Calculations on a vertical HfSe3/InSe heterostructure of monolayers with r2SCAN+rVV10 yield a binding energy per unit area of 14.1 meV/Å^2, an interfacial distance of 3.51 angstrom and an interlayer dipole step of -0.0309 eV.